Simulation summary

| Formula | Symmetry | Case | Method | Remark | Result |
|---|---|---|---|---|---|
| InPTe4 | P-42c | - | r2SCAN+rVV10 | - | shortest P–Te bond length 2.52 Å; shortest In–Te bond length 2.78 Å |
| LaTeF | P63/mmc | holes | HSE06+SOC | - | Seebeck coefficient α for a doping density of 1e+18/cm³ at 900 K 586 uV/K; Seebeck coefficient α for a doping density of 1e+19/cm³ at 900 K 390 uV/K; Seebeck coefficient α for a doping density of 1e+20/cm³ at 900 K 215 uV/K; Seebeck coefficient α for a doping density of 1e+21/cm³ at 900 K 103 uV/K |
| cubic Sn3Yb | Pm-3m | - | r2SCAN meta-GGA | - | elastic shear modulus 27 GPa; tensile modulus 70 GPa |
| CuGaSeS | I212121 | Fe on Cu's site | r2SCAN with HSE06 band edges | - | (+/0) charge transition level above the VBM 1.03 eV; (+/0) charge transition level below the CBM 0.71 eV |
| orthorhombic CuGa2LaSi | Imm2 | - | r2SCAN meta-GGA | - | Fermi-level density of states 0.25 per eV per atom |
| tetragonal CuTiZr | I4mm | - | r2SCAN meta-GGA | - | interband imaginary permittivity ε″ at 0.5 eV 66; interband imaginary permittivity ε″ at 0.75 eV 48; interband imaginary permittivity ε″ at 1 eV 42; interband imaginary permittivity ε″ at 1.25 eV 36; interband imaginary permittivity ε″ at 1.5 eV 27; interband imaginary permittivity ε″ at 2 eV 29 |
| tetragonal AuGaPPd4 | P4/mmm | - | r2SCAN meta-GGA | - | enthalpy of formation -0.48 eV atom⁻¹ |
| rhombohedral AgCuPd2 | R-3m | - | r2SCAN meta-GGA | metallic, and in good metals electrons carry most of the heat | ratio of bulk modulus to shear modulus 2.93; longitudinal sound velocity 4.56 km s⁻¹; shear-wave speed cs 2.21 km s⁻¹; Debye-averaged speed of sound 2.48 km s⁻¹; T_Debye 302 K; κ_min 0.83 W/(m·K) |
| monoclinic Ba3Ge2Zn4 (110) surface | C2/m | 16.5 Å film | r2SCAN+SOC | doubtful: it includes the strain energy of another functional's geometry | surface energy σ 0.79 J/m2 |
| orthorhombic Ga3Ir4Ti | Pmma | - | r2SCAN meta-GGA | - | reflectivity (450 nm) 46 %; reflectivity (550 nm) 47 %; reflectivity (633 nm) 53 %; reflectivity (650 nm) 53 % |
| δ-Ni2Si | - | - | r2SCAN meta-GGA | - | phonon cut-off frequency ν_max 415 1/cm; phonon band centre 241 1/cm; Debye temp. (from avg. phonon frequency) 462 K; width of the widest forbidden frequency range between phonon bands 62 1/cm; ZPE 44.8 meV atom⁻¹; specific heat at constant volume at 298 K 0.454 J/g·K |
| monoclinic BeCdSe3TeZn2 | Pm | - | HSE06 hybrid DFT | - | calculated direct gap Eg,dir 1.390 eV |
| Ni3S2 (10-11) (R32)/B4C (010) (Cm) interface | - | - | r2SCAN+rVV10 with HSE06 band edges | this method failed a lab check: a barrier's change between two metals on one substrate | Schottky barrier height for electrons 2.17 eV; Schottky barrier height for holes 1.61 eV |
| tetragonal Bi2ClO4Tb | P4/mmm | - | r2SCAN meta-GGA | - | conduction-band effective mass 0.29 m_0 |
| cubic Al16Fe7Zr6 | Fm-3m | - | r2SCAN meta-GGA | - | Zr 4d partial density of states at the Fermi level per eV per Zr atom 0.77; Fe 3d partial density of states at the Fermi level per eV per Fe atom 0.75; Al 3p partial density of states at the Fermi level per eV per Al atom 0.18 |
| rhombohedral Au3F12La | R-3c | - | r2SCAN meta-GGA | - | ε_inf 2.61; ε_ionic 2.71; refraction index 1.61; refractive index anisotropy (Δn) 0.127; normal-incidence reflectance below the band gap 0.055; electronic polarizability 22.2 Å³ per formula unit |